{"formula": "CaHg2", "sg": "#191", "xc": "PET-MAD-S 1.6 (machine-learned potential)", "cell volume [Å³]": 76.05, "number of atoms in the cell": 3, "volume per atom [Å³]": 25.35}
{"formula": "HfOS", "sg": "P4/nmm", "xc": "PBEsol", "cell volume (6 atoms) [Å³]": 78.68, "volume per atom [Å³]": 13.11}
{"formula": "CuNbO3", "sg": "C2/m", "xc": "r2SCAN", "cell volume (40 atoms) [Å³]": 550.8, "volume per atom [Å³]": 13.77}
{"formula": "Hf2MoRe3", "sg": "Ama2", "xc": "r2SCAN", "cell volume (Z = 4) [Å³]": 415.4, "volume per atom [Å³]": 17.31}
{"formula": "Ru4Ge3C", "sg": "R3", "xc": "PBE", "cell volume (hexagonal axes, 24 atoms) [Å³]": 333.7}
{"formula": "LiBe4H5(BH4)4", "sg": "#82", "xc": "r2SCAN", "cell volume [Å³]": 1042, "number of formula units Z": 2}
{"formula": "MnN2O2", "sg": "P21/m", "xc": "r2SCAN+rVV10", "cell volume (10 atoms) [Å³]": 154.5}
{"formula": "Sr6PtBi2", "sg": "P-62m", "xc": "PET-OMat-S (machine-learned potential)", "cell volume [Å³]": 334.9, "number of formula units Z": 1}
{"formula": "Ti4MoNi3", "sg": "#229", "xc": "r2SCAN", "cell volume [Å³]": 222.7, "number of formula units Z": 2}
{"formula": "CaAl2C2", "sg": "#164", "xc": "r2SCAN", "cell volume (Z = 1) [Å³]": 64.89}
{"formula": "Y4Se3O4", "sg": "#38", "xc": "r2SCAN+D3(BJ)-ATM", "cell volume [Å³]": 392.4, "number of formula units Z": 2, "volume per atom [Å³]": 17.84}
{"formula": "CaMg2PAs", "sg": "#156", "xc": "PBEsol", "cell volume (Z = 1) [Å³]": 110.0}
{"formula": "CdZn2Se3", "sg": "#156", "xc": "PET-OMAD-S (machine-learned potential)", "cell volume [Å³]": 145.3, "number of atoms in the cell": 6}
{"formula": "BeGeP2", "sg": "#122", "xc": "r2SCAN", "cell volume (16 atoms) [Å³]": 280.2}
{"formula": "WIrCu4", "sg": "F-43m", "xc": "mBEEF", "cell volume (24 atoms) [Å³]": 287.5, "volume per atom [Å³]": 11.98}
{"formula": "B2 NiGa", "sg": "Pm-3m", "xc": "PBEsol", "cell volume [Å³]": 23.71, "number of atoms in the cell": 2}